Within r2SCAN meta-GGA, the (10-10) surface plane of YCo(CN)6 (yttrium hexacyanocobaltate(III)) in P63/mmc (terminated by 2 N, with Y beneath) is found to have a change in distance of the outermost N atoms from the slab midplane on relaxation of 0.26 Å.
Na2NbO6As(001) surface in C2/c (terminated by a half layer of O, with O, NaOAs, Nb, 2 O, O, 2 Na, O, 2 O, Nb, NaOAs, O, 2 O and O beneath) was studied in r2SCAN meta-GGA, where its change in distance of the outermost O atoms from the slab midplane on relaxation equals -0.15 Å.
thiospinel copper cobalt sulfide(111) surface (terminated by a half layer of Co, with Cu beneath) was studied in r2SCAN meta-GGA, where its change in distance of the outermost Co atoms from the slab midplane on relaxation equals -0.27 Å.
Within r2SCAN+rVV10, Sn2CuAs3(010) surface in Cc (As-terminated, with CuSnAs beneath) is found to have a change in distance of the outermost As atoms from the slab midplane on relaxation of 0.05 Å.
Ba5Se4S(105) surface in Immm (Ba5Se4S-terminated, with Ba5Se4S beneath) was studied in r2SCAN+rVV10, where its change in distance of the outermost Ba atoms from the slab midplane on relaxation equals -0.06 Å, its change in distance of the outermost Se atoms from the slab midplane on relaxation equals -0.01 Å and its change in distance of the outermost S atoms from the slab midplane on relaxation equals -0.11 Å.
Zr3O(11-23) surface in R-3c (terminated by a half layer of O, with 3 Zr beneath) was studied in r2SCAN meta-GGA, where its change in distance of the outermost O atoms from the slab midplane on relaxation equals -0.28 Å.
GaPtLa(100) surface in Pnma (La-terminated, with Ga beneath) was studied in r2SCAN meta-GGA, where its change in distance of the outermost La atoms from the slab midplane on relaxation equals -0.21 Å.
The (112) surface plane of Ni3P (trinickel phosphide) in Cmcm (NiP-terminated, with 2 Ni beneath) was studied in r2SCAN meta-GGA, where its change in distance of the outermost P atoms from the slab midplane on relaxation equals -0.02 Å and its change in distance of the outermost Ni atoms from the slab midplane on relaxation equals -0.11 Å.
Lu2CuS2O14Te2(01-1) surface in P-1 (O-terminated, with O, a half layer of S, O, O and Lu beneath) was studied in r2SCAN meta-GGA, where its change in distance of the outermost O atoms from the slab midplane on relaxation equals 0.01 Å.
Within r2SCAN meta-GGA, PtSrGe(100) surface in P213 (Ge-terminated, with Sr beneath) is found to have a change in distance of the outermost Ge atoms from the slab midplane on relaxation of 0.04 Å.
Within r2SCAN meta-GGA, Pr3NS3(100) surface in Pnma (S-terminated, with Pr beneath) is found to have a change in distance of the outermost S atoms from the slab midplane on relaxation of 0.07 Å.
The (001) surface plane of MoTe2 (molybdenum(IV) telluride) in Cmce (Te-terminated, with Mo, pattern: 2 of 2 that end so beneath) was studied in r2SCAN+rVV10, where its change in distance of the outermost Te atoms from the slab midplane on relaxation equals 0.00 Å.